First-principles data

formula	symmetry	case	method	remark	result
α-alumina	-	Cl_O	PBE0	the host may rearrange around Cl_O(-1)	charge-state transition level (-/+) referenced to the VBM 8.17 eV
Zn₆YCa₂	#191	-	r2SCAN	-	K_0 54 GPa
GaCdSbS	#160	-	r²SCAN+rVV10 and r²SCAN	-	maximum thickness-shear electromechanical coupling coefficient k² 0.1 %; maximum e_31,f 0.07 C m⁻²; highest figure of merit for piezoelectric energy harvesting 0 GPa
InGa2SnS6	C2/c	-	HSE06	-	computed electronic band gap E_g with SOC included 0.00 eV
C2H12Br4HgN2O	P21/m	-	r²SCAN with spin–orbit coupling	-	spin splitting of the valence band 0.00 meV; linear-in-k valence-band spin-splitting parameter 0.00 eV Å; spin-orbit-induced spin splitting in the conduction band 0.00 meV; conduction-band spin-splitting coefficient α 0.00 eV Å
Ca4MgZnIn2	R-3m	-	r2SCAN	-	Ca 3d partial density of states at the Fermi level per eV per Ca atom 0.36; Zn 3d partial density of states at the Fermi level per eV per Zn atom 0.004; In 5s partial density of states at the Fermi level per eV per In atom 0.013; In 5p partial density of states at the Fermi level per eV per In atom 0.63
C₁₇H₁₅BrOS	#4	-	r²SCAN+rVV10	-	heat of formation -0.1 eV per atom
bcc Li(110)/rhombohedral PtTe(0001) junction, fit 2	-	-	r²SCAN+rVV10	-	W_sep 1.42 J/m²; shortest distance across the interface 2.59 angstrom; contact potential -1.47 eV
MoCaSr₂O₆	#14	-	r2SCAN	-	K_0 126 GPa
MgAg5Au4	P-1	-	r2SCAN	-	density of states at the Fermi level with spin-orbit coupling 0.27 per eV per atom
Al₅Ru₄Co	#123	-	r2SCAN	-	shear modulus 115 GPa; tensile modulus 292 GPa; Poisson's ratio ν 0.27; D_calc 7.68 g/cm^3; hydrostatic bulk modulus 207 GPa; universal anisotropic index 0.21
Zr₃Tl₂OF₁₂	#166	at 300 K	r2SCAN	-	phonon frequency below which 50% of the heat is carried 88 cm-1; phonon frequency below which 90% of the heat is carried 355 cm-1
C₄H₆N₄O₄	#148	-	r²SCAN+D3(BJ)	without LO-TO splitting	maximum zone-center phonon frequency (no LO-TO splitting) 3532 cm-1
GaRh₅Sc₂B₂	#127	Ga_Rh⁰ (14-fold site), 40-atom cell	HSE06	-	density of states N(E) averaged over approximately E_F ± 0.4 eV 0.224 states/eV per atom
Sr4InO5	I4	-	r2SCAN	-	computed band gap 0.0 eV
Cs₄HTeBr	#107	-	r²SCAN+rVV10	-	density-of-states mass of conduction electrons 0.44 m_0; effective density of states in the conduction band at room temperature 7.3e+18 cm⁻³; energy separation to the next conduction band 0.55 eV; hole effective mass 2.7 m_0; effective hole mass for density of states calculations 6.3 m_0; VB effective density of states at room temperature 3.9e+20 cm⁻³
C₁₇H₁₄O₃S₂	#2	-	r²SCAN+rVV10	-	electron effective mass at 9° from the a axis 3.7 m_0; electron effective mass at 15° from the b axis 5.0 m_0; electron effective mass in a direction tilted 2 degrees from the perpendicular to the ab plane 34 m_0
Al₄Ga₄Fe₁₇V₇	#107	-	r²SCAN+DMFT at 600 K with a fixed double counting, paramagnetic, with an assumed rate for phonons	-	electrical resistivity at 600 K from dynamical mean-field theory 798 uOhm cm
MgTiF6	R-3	-	r²SCAN+U+rVV10	-	volume per atom 12 Å3/atom
Tl2ReF7	C2/c	-	r2SCAN	-	magnetic moment 0.2 μB per atom
D019 Fe3Ga	P63/mmc	-	PBEsol	-	magnetic moment 1.6 μB per atom
PtCa₂P	#38	-	r2SCAN	-	K_0 64 GPa
RuBiTe	#14	-	r2SCAN	-	largest phonon frequency in the Brillouin zone 259 cm-1; highest zone-centre LO frequency 259 cm-1; mean vibrational frequency 147 cm-1; Debye temperature from the mean phonon frequency 282 K; largest phonon band gap 7 cm-1; energy of zero-point lattice vibrations 27.3 meV/atom
TaW4Si10	I4/mmm	-	r2SCAN	-	computed band gap 0.0 eV
Hf5Sc3In	Fmm2	-	r2SCAN	-	D_calc 9.317 g/cm^3; average nearest-neighbor distance 3.122 angstrom; cell parameter a 4.392 angstrom; unit-cell edge length b 13.61 angstrom; c 13.63 angstrom; mean Sc–neighbor distance (12 nearest neighbors) 3.182 angstrom
Cu₄Ag₃O₈	#12	double counting: fixed, bands: r2scan, kelvin: 600	r²SCAN+DMFT at 600 K with a fixed double counting	-	relative DMFT spectral weight of the magnetic ions at the poorer gap edge (taken as 0 for no gap or a gap set by a wide band) 0.00 %
Zn₄Ni₅Co	#123	-	r²SCAN with spin–orbit coupling	-	m_L(Co) with spins along the c direction 0.085 μB; orbital moment per Co atom (M ∥ a) 0.078 μB
PmCeO₂I₂	#99	-	r²SCAN+rVV10 shifted to the HSE06 gap	-	ordinary refractive index at 589 nm 2.04; index of refraction along c at a wavelength of 589 nm 1.95
ordered Mg₀.₇₅Hg₀.₂₅Te	#215	Li_Mg	r²SCAN+rVV10 with HSE06 band edges	-	emission FWHM at room temperature for electron capture in charge state 0 0.38 eV
Co₂La₆N	#12	-	r²SCAN+rVV10	-	K_0 27 GPa
KRb₂CsI₄	#10	-	r²SCAN shifted to the HSE06 gap with spin–orbit coupling	-	absorption threshold for vertical transitions at α = 1 μm⁻¹ 4.62 eV; computed absorption onset relative to the band gap 0.04 eV; absorption threshold for vertical transitions at α = 10 μm⁻¹ 5.43 eV; direct-transition absorption coefficient α(589 nm) 0.00 per μm; theoretical maximum power conversion efficiency of a 0.5 μm thick solar cell from direct absorption 0.0 %
Cu₅Pd	#38	-	r2SCAN	-	Cu–Cu nearest-neighbor distance 2.46 angstrom; minimum palladium–copper bond distance d_min 2.58 angstrom